Calculated properties

r²SCAN+rVV10 predicts that C12H14BiBr5N2 (P2_1/c) has a C46 of 0.8 GPa. DFT-r2SCAN predicts that YRuSb2 (P4/nmm) has a C11 of 158 GPa, a C12 of 74.2 GPa, a C13 of 51.1 GPa, a C33 of 127 GPa, a C44 of 45.2 GPa and a C66 of 69.5 GPa. DFT-r2SCAN gives CaZrIr4Si4 (P4/mmm) a C11 of 335 GPa, a C12 of 144 GPa, a C13 of 106 GPa, a C33 of 308 GPa, a C44 of 95.3 GPa and a C66 of 154 GPa. DFT-r2SCAN gives CoSb2-type rhodium diphosphide a C46 of -27.1 GPa. DFT-r2SCAN gives MgMo2Ir3 (P4/mmm) a C11 of 506 GPa, a C12 of 83.9 GPa, a C13 of 171 GPa, a C33 of 312 GPa, a C44 of 166 GPa and a C66 of 98.7 GPa. DFT-r2SCAN gives NiAu2Ga2 (P2_1/m) a C44 of 46.3 GPa, a C55 of 42.8 GPa, a C66 of 45.9 GPa, a C15 of 0.2 GPa, a C25 of 4.6 GPa and a C35 of 9.8 GPa. DFT-r2SCAN gives Sc6Zn5Si (Cmmm) a C44 of 74.1 GPa, a C55 of 79.2 GPa and a C66 of 24.4 GPa. r²SCAN+U gives Na2NiV2O4F6·2H2O (P2_1/c) a C46 of -3.3 GPa. DFT-r2SCAN predicts that DyAgPb (P6_3mc) has a C11 of 131 GPa, a C12 of 69.2 GPa, a C13 of 38.0 GPa, a C33 of 108 GPa and a C44 of 45.4 GPa. r²SCAN+rVV10 gives Sr5Ag2Bi5 (C2/m) a C44 of 19.6 GPa, a C55 of 21.0 GPa, a C66 of 22.8 GPa, a C15 of 13.6 GPa, a C25 of -4.1 GPa and a C35 of 6.9 GPa. DFT-r2SCAN predicts that Ti4Co7Si6 (Im-3m) has a C11 of 356 GPa, a C12 of 132 GPa and a C44 of 146 GPa. DFT-r2SCAN gives kröhnkite-type Na2Cd(SeO4)2·2H2O a C11 of 66.4 GPa, a C12 of 29.5 GPa, a C13 of 32.3 GPa, a C22 of 65.5 GPa, a C23 of 21.2 GPa and a C33 of 57.2 GPa. DFT-r2SCAN gives Sr2Cu2CoO2Se2 (I4/mmm) a C11 of 173 GPa, a C12 of 68.5 GPa, a C13 of 54.7 GPa, a C33 of 95.1 GPa, a C44 of 29.6 GPa and a C66 of 51.8 GPa. r²SCAN+rVV10 gives Zr4PTe4 (C2/m) a C46 of -10.4 GPa. r²SCAN+rVV10 predicts that PS2 (P2_1) has a C44 of 10.1 GPa, a C55 of 14.6 GPa, a C66 of 4.7 GPa, a C15 of -2.7 GPa, a C25 of -1.5 GPa and a C35 of 7.0 GPa. DFT-r2SCAN gives MgZn7O8 (Cm) a C44 of 41.1 GPa, a C55 of 39.7 GPa, a C66 of 39.8 GPa, a C15 of 0.0 GPa, a C25 of -0.2 GPa and a C35 of 0.2 GPa. DFT-r2SCAN predicts that VCo2Ni (P4/mmm) has a C11 of 355 GPa, a C12 of 151 GPa, a C13 of 151 GPa, a C33 of 259 GPa, a C44 of 176 GPa and a C66 of 179 GPa. r²SCAN+U predicts that FeF3 (Pm-3m) has a C11 of 277 GPa, a C12 of 33.9 GPa and a C44 of 27.4 GPa. r²SCAN+rVV10 predicts that Cs3PaPu3Se8 (R-3m) has a C11 of 61.2 GPa, a C12 of 17.2 GPa, a C13 of 18.4 GPa, a C33 of 53.5 GPa, a C44 of 16.2 GPa and a C14 of -6.8 GPa. DFT-r2SCAN gives NaTbSi2O6 (P-1) a C24 of 6.2 GPa, a C25 of -8.8 GPa, a C26 of -5.7 GPa, a C34 of -7.9 GPa, a C35 of 11.0 GPa and a C36 of 8.3 GPa. DFT-r2SCAN predicts that PrNiGe (Pnma) has a C44 of 58.7 GPa, a C55 of 46.6 GPa and a C66 of 50.8 GPa. r²SCAN+rVV10 predicts that C8H6Cl2Cu2N4 (P2_1/c) has a C44 of 14.7 GPa, a C55 of 10.7 GPa, a C66 of 24.1 GPa, a C15 of -5.2 GPa, a C25 of -1.2 GPa and a C35 of -7.0 GPa. r²SCAN+U and HSE06 predicts that BaFe2F8 (C2) has a C46 of -15.1 GPa. DFT-r2SCAN predicts that Sc4Mg5In (C2/m) has a C11 of 92.2 GPa, a C12 of 39.3 GPa, a C13 of 33.5 GPa, a C22 of 121 GPa, a C23 of 0.4 GPa and a C33 of 116 GPa.